Calculations on Ca3Zn2Ga9 in Immm with r²SCAN yield a ħω_p of 4.80 eV, an rms band velocity at the Fermi level of 7.42 ×10⁵ m/s, a ρ_0λ product of 16.9 ×10⁻¹⁶ Ω m², a lowest plasma frequency ω_p of 4.49 eV, a maximum plasma energy ħω_p of 5.07 eV and a ρ_0λ along the best axis of 14.8 ×10⁻¹⁶ Ω m². Calculations on hexagonal Al12 Ni7 Y2 in P-6, #174 with r²SCAN yield a ħω_p of 3.27 eV, an rms band velocity at the Fermi level of 4.87 ×10⁵ m/s, a ρ_0λ product of 23.7 ×10⁻¹⁶ Ω m², a lowest plasma frequency ω_p of 2.05 eV, a maximum plasma energy ħω_p of 4.86 eV and a ρ_0λ along the best axis of 11.3 ×10⁻¹⁶ Ω m².